Formula, Symmetry, Theory, Net moment per formula unit [μB]
CdSnTe2, P3m1, r²SCAN+rVV10, 0.00